r²SCAN + SOC run on NaY₃F₁₀ in No. 225 finished: energy separation of the spin-split valence bands = 0.00 meV, valence-band spin-splitting constant = 0.00 eV Å, spin splitting of the conduction band = 0.00 meV, spin-splitting coefficient α for conduction electrons = 0.00 eV Å
r²SCAN+rVV10 shifted to the HSE06 gap run on FrCeS₂ in No. 194 finished: n(0) = 2.04, high-frequency dielectric constant ε∞ = 4.16, refractive index at a wavelength of 589 nm = 2.10, long-wavelength refractive-index anisotropy = 0.061, birefringence value (Δn) at λ = 589 nm = 0.073, Abbe number Vd = 21
r²SCAN run on MgGeAs₂O₈ in No. 12 (remark: doubtful) finished: directional harmonic mean hole mass ⟨1/mh*⟩⁻¹ = 2.003 m₀
r²SCAN run on RbCeRuH₆ in No. 216 finished: energy difference from the first conduction band to the next with the same spin = 0.00 eV, absolute energy difference between the majority- and minority-spin conduction band edges = 0.73 eV, valence-band hole effective mass = 38 m₀, hole density-of-states effective mass = 26 m₀, VB effective density of states at room temperature = 3.4e+21 cm^-3, energy separation to the next valence band of the same spin = 0.41 eV